Simulation summary

Calculations on AlCo₃Pt₂ (P2/m, #10) with PBEsol yield a calculated density of 13.18 g cm⁻³, a mean NN distance of 2.517 Å, a lattice parameter a of 4.462 Å, a length of lattice vector b of 2.657 Å, a c-axis length of 6.314 Å and a conventional unit-cell parameter β of 90.45 degrees.
With r2SCAN, we obtain for the Mössbauer hyperfine parameters of 193Ir in Ga₆IrSr₂ (P3̄m1, #164) a δIS (Ir, rel. to Ir metal) of -0.07 mm/s.
Calculations on B₃GaN₄ (Imm2, #44) (at 4 gigapascals) with PET-OMAD-S+D3(BJ) (machine-learned potential) yield a volume per atom of 9.4 A^3/atom.
Calculations on Cu₂HfSSeTe (C2/m, #12) with r2SCAN yield a copper phonon band centre of 131 cm^-1, a hafnium phonon band centre of 118 cm^-1, a tellurium phonon band centre of 124 cm^-1, a selenium phonon band centre of 161 cm^-1 and a sulfur phonon band centre of 261 cm^-1.
With r2SCAN, we obtain for CoPt₂Zn (I4/mmm, #139) a maximum magnetic moment on an individual atom of 2.13 μ_B, a volume magnetization μ0M of 0.49 T, a spin polarization ratio at the Fermi energy (absolute value) of 30 % and an E(lowest non-FM order) − E(FM) of 30 meV per magnetic atom.
With r²SCAN+rVV10, we obtain for cubic HfN(100) on a stannite Cu₂CdSnTe₄(001) substrate a closest atomic contact across the interface of 2.19 Å and an interface dipole barrier of -2.45 eV.
Calculations on Cs2MgSn (Cmcm) with r²SCAN shifted to the HSE06 gap yield a long-wavelength index of refraction of 3.09, an ε∞ of 9.56, a refractive index at 589 nm of 3.63, a birefringence in the long-wavelength limit of 0.571, a birefringence (λ = 589 nm) of 1.534 and an E_onset (direct absorption, α = 1/μm) of 1.12 eV.
Calculations on Br₉Cs₃Tb₂ (R3̄c, #167) (at 300 kelvin) with r²SCAN+rVV10 yield a frequency at 50% cumulative lattice thermal conductivity of 22 cm^-1 and a frequency at 90% cumulative lattice thermal conductivity of 148 cm^-1.
With r²SCAN with spin–orbit coupling, we obtain for p-type conduction in BaCuF₆Ga (C2, #5) (remark: The holes are so heavy that they may hop rather than move in bands, which the calculation assumes) a S at carrier concentration 1e+18 cm⁻³ and T = 300 K of 783 μV/K, a S at carrier concentration 1e+19 cm⁻³ and T = 300 K of 585 μV/K, a S at carrier concentration 1e+20 cm⁻³ and T = 300 K of 386 μV/K and a S at carrier concentration 1e+21 cm⁻³ and T = 300 K of 186 μV/K.
With r²SCAN+U, we obtain for F₆NaNiTl (P3̄1c, #163) a Na root mean square displacement (1D RMSD) at 298 K of 0.124 Å, a Tl root mean square displacement (1D RMSD) at 298 K of 0.115 Å, a Ni root mean square displacement (1D RMSD) at 298 K of 0.102 Å and a F root mean square displacement (1D RMSD) at 298 K of 0.130 Å.
With r2SCAN, we obtain for Ba2SiO2S2 (P21/m) a formation energy from the elements of -2.60 eV per atom.
Calculations on Ni₇O₈ (Cmmm, #65) with r²SCAN+U yield a volume per atom of 9.5 A^3/atom.
Calculations on O₆SrV₂ (C222, #21) with r2SCAN yield a formation energy from the elements of -2.82 eV per atom.
With HSE06 with spin–orbit coupling, we obtain for ordered ZnGe₀.₅Si₀.₅P₂ (I4̄, #82) an intrinsic a-axis conductivity normalised by the relaxation time τ at 900 K of 6e-05 ×10¹⁸ per Ω m s and an undoped electrical conductivity over relaxation time along the c axis at 900 K of 7.8e-05 ×10¹⁸ per Ω m s.
With MACE-MPA-0 (machine-learned potential), we obtain for Ag₂CdGeSe₂Te₂ (C2, #5) a VRH shear modulus G of 11.73 GPa, a VRH Young's modulus of 31.86 GPa, a highest Γ-point phonon frequency of the simulation cell of 213.3 cm^-1, a formation energy referenced to the I4̄2m phases of Ag₂CdGeTe₄ and Ag₂CdGeSe₄ of -1.414 meV atom⁻¹, a polycrystalline Poisson's ratio ν (Hill average) of 0.358 and a longitudinal sound velocity vl (polycrystalline) of 3.086 km/s.
With PBEsol, we obtain for a Ge-for-Bi substitution (next to 2 S and 4 Te) in a sheet of Bi₂S₄Sb₄Te₅ (1 out of 4) a lattice parameter a of 4.130 Å, a length of lattice vector b of 10.79 Å, a thickness t measured between outermost atomic centres of 7.297 Å, a doped-site bond distance d_avg, averaged over the 6 nearest neighbours of 2.984 Å and a change in the in-plane area per atom of -0.692 %.
Calculations on C₂Ta₃Zn (P6₃/mmc, #194) with r2SCAN yield an absorption cross section per unit volume of a small sphere in water from 400 to 700 nm of 12 μm²/μm³ and an absorption cross section per unit volume of a small sphere in water from 700 to 1350 nm of 3.6 μm²/μm³.
Calculations on Hf4PdPt3 (Pm) with r2SCAN (remark: metallic, and in good metals electrons carry most of the heat) yield a bulk/shear modulus ratio of 3.29, a longitudinal wave speed cL of 4.04 km/s, a shear sound velocity of 1.88 km/s, a Debye sound velocity vD of 2.12 km/s, a Debye temperature of 238 K and a κL,min of 0.62 W/m-K.
Calculations on C₃H₃MnNaO₆ (P2₁3, #198) with r²SCAN+U+rVV10 yield an electron occupation of the 2p subshell per oxygen atom of 4.8 and a centroid of the occupied O 2p PDOS (E_VBM = 0) of -4.23 eV.
Calculations on Pd₂Sr₅Zn₅ (C2/m, #12) with r2SCAN yield a mean atoms-in-molecules (AIM) charge on Sr of 1.30 e, a mean atoms-in-molecules (AIM) charge on Pd of -1.28 e and a mean atoms-in-molecules (AIM) charge on Zn of -0.78 e.
Calculations on Si₄Ta₅V (P4/m, #83) with PBEsol+DMFT yield a largest persistent d-electron local moment in the paramagnet of 0.541 μ_B, an instantaneous d-shell moment (maximum over sites) of 1.927 μ_B and a ratio of the quasiparticle effective mass to the band mass of 1.192.
With r²SCAN+rVV10 shifted to the HSE06 gap, we obtain for CsGeLuSe₃ (P2₁/m, #11) a long-wavelength index of refraction of 2.59, an ε∞ of 6.73, a refractive index at 589 nm of 3.10, a birefringence in the long-wavelength limit of 0.464, a birefringence (λ = 589 nm) of 1.385 and an E_onset (direct absorption, α = 1/μm) of 1.69 eV.
Calculations on Cu₅Na₂O₁₄Si₄ (P1̄, #2) with r2SCAN yield a volume per atom of 12.0 A^3/atom.
Calculations on CuSSe₂SrY (Cmcm, #63) with r2SCAN yield an electric field gradient Vzz at Sr of 1.75 ×10²¹ V/m², a Sr quadrupolar asymmetry parameter ηQ of 0.79, an absolute value of eQV_zz/h at the strontium nucleus of 12.9 MHz, a highest Sr NQR frequency of 2.04 MHz, an electric field gradient Vzz at Y of 0.56 ×10²¹ V/m² and an Y quadrupolar asymmetry parameter ηQ of 0.69.